Simulation summary

crystal & space group & functional & result \\
\hline
ZrTiNi6 & Cmmm & DFT (PBEsol) & unit cell volume (16 atoms) 192.3 Å³ \\
ScInGeSiO7 & P1 & DFT (PBEsol) & unit cell volume 134.7 Å³; number of formula units Z 1; volume per atom 12.24 Å³ \\
SrSnC & P4/nmm & TM & unit cell volume 135.2 Å³; number of formula units Z 2 \\
ZnMg2O3 & P-3m1, #164 & HSEsol & unit cell volume (Z = 1) 55.32 Å³; volume per atom 9.220 Å³ \\